{"compound": "PrHo3S6", "space_group": "P21/m, monoclinic", "system": "H_{i}, growth conditions most conducive to defect formation", "method": "r2SCAN with HSE06 band edges", "defect formation energy of the +1 charge state for EF at the valence band edge [eV]": 0.17, "defect formation energy of the -1 charge state for EF at the valence band edge [eV]": 3.05}
{"compound": "Al4GeO8", "space_group": "C2/m", "system": "Ge vacancy, in the growth that favours it most", "method": "r2SCAN with HSE06 band edges", "remark": "further charges may be stable", "defect formation energy of the +2 charge state for EF at the valence band edge [eV]": 6.63, "defect formation energy of the +1 charge state for EF at the valence band edge [eV]": 7.09, "defect formation energy of the 0 charge state for EF at the valence band edge [eV]": 9.07, "defect formation energy of the -1 charge state for EF at the valence band edge [eV]": 10.87, "defect formation energy of the -2 charge state for EF at the valence band edge [eV]": 13.15, "defect formation energy of the -3 charge state for EF at the valence band edge [eV]": 15.83}
{"compound": "CuP10", "space_group": "P-1, triclinic", "system": "Se_{P}, most favourable growth environment for this defect, position 2i, (x, y, z) = (0.25, 0.91, 0.55)", "method": "r2SCAN+rVV10 with HSE06 band edges", "defect formation energy of the +1 charge state for EF at the valence band edge [eV]": 0.15, "defect formation energy of the 0 charge state for EF at the valence band edge [eV]": 1.37, "defect formation energy of the -1 charge state for EF at the valence band edge [eV]": 2.83}
{"compound": "rhombohedral LaAlO3", "space_group": "R-3c", "system": "interstitial Al, in the growth that favours it most", "method": "r2SCAN with HSE06 band edges", "remark": "further charges may be stable", "defect formation energy of the +3 charge state for EF at the valence band edge [eV]": -4.07}
{"compound": "anhydrous calcium tartrate", "space_group": "C2/c, monoclinic", "system": "V_{Ca}, equilibrated with the crystal's decomposition phases", "method": "r2SCAN+rVV10 with HSE06 band edges", "remark": "further charges may be stable", "defect formation energy of the 0 charge state for EF at the valence band edge [eV]": 2.89, "defect formation energy of the -1 charge state for EF at the valence band edge [eV]": 6.54, "defect formation energy of the -2 charge state for EF at the valence band edge [eV]": 8.91}
{"compound": "alpha-stannous oxide", "system": "Li_{i}, growth conditions most conducive to defect formation", "method": "r2SCAN+rVV10 with HSE06 band edges", "defect formation energy of the +1 charge state for EF at the valence band edge [eV]": 1.84, "defect formation energy of the 0 charge state for EF at the valence band edge [eV]": 2.10}
{"compound": "Cu2HgIn2S5", "space_group": "Cm, monoclinic", "system": "V_{In}, 2a (0.79, 0, 0.81), allowed μi giving the lowest defect ΔHf", "method": "r2SCAN with HSE06 band edges", "remark": "further charges may be stable", "defect formation energy of the -1 charge state for EF at the valence band edge [eV]": 2.42, "defect formation energy of the -2 charge state for EF at the valence band edge [eV]": 2.58, "defect formation energy of the -3 charge state for EF at the valence band edge [eV]": 3.08}
{"compound": "Ca6Sb2AsP", "space_group": "P21/c, monoclinic", "system": "V_{P}, growth conditions most conducive to defect formation", "method": "r2SCAN+rVV10 with HSE06 band edges", "remark": "further charges may be stable", "defect formation energy of the +3 charge state for EF at the valence band edge [eV]": -0.03, "defect formation energy of the +2 charge state for EF at the valence band edge [eV]": -0.03, "defect formation energy of the +1 charge state for EF at the valence band edge [eV]": 0.75}
{"compound": "lithium aluminium amide", "space_group": "P21/c, monoclinic", "system": "O_{N}, Wyckoff 4e, x = 0.31, y = 0.24, z = 0.02, equilibrated with the competing phases the compound would decompose into", "method": "r2SCAN+rVV10 with HSE06 band edges", "remark": "further charges may be stable", "defect formation energy of the +1 charge state for EF at the valence band edge [eV]": -1.65, "defect formation energy of the -1 charge state for EF at the valence band edge [eV]": 5.85}
{"compound": "stannite CuZn2GaSe4", "space_group": "I-42m, tetragonal", "system": "V_{Se}, growth conditions most conducive to defect formation", "method": "r2SCAN with HSE06 band edges", "defect formation energy of the +2 charge state for EF at the valence band edge [eV]": 1.20, "defect formation energy of the +1 charge state for EF at the valence band edge [eV]": 1.91, "defect formation energy of the 0 charge state for EF at the valence band edge [eV]": 2.32, "defect formation energy of the -1 charge state for EF at the valence band edge [eV]": 3.96, "defect formation energy of the -2 charge state for EF at the valence band edge [eV]": 5.74}
{"compound": "InSiTe3", "space_group": "P-31m, trigonal", "system": "N_{Te}, growth conditions most conducive to defect formation", "method": "r2SCAN+rVV10 with HSE06 band edges", "defect formation energy of the 0 charge state for EF at the valence band edge [eV]": 4.10, "defect formation energy of the -1 charge state for EF at the valence band edge [eV]": 4.12}
{"compound": "Sr2ZnPdO5", "space_group": "Cmc21, orthorhombic", "system": "H_{i}, equilibrated with the crystal's decomposition phases", "method": "r2SCAN with HSE06 band edges", "defect formation energy of the +1 charge state for EF at the valence band edge [eV]": -0.56, "defect formation energy of the -1 charge state for EF at the valence band edge [eV]": 2.48}